Simulation summary

According to r²SCAN, Mg2Cu4Al3 (Cmce) has an imaginary part of the interband dielectric function at 3 eV of 13 and an imaginary part of the interband dielectric function at 5 eV of 4.2.
According to r2SCAN+rVV10, telluronevskite (Bi3TeSe2) has an imaginary part of the interband dielectric function at 3 eV of 26 and an imaginary part of the interband dielectric function at 5 eV of 3.3.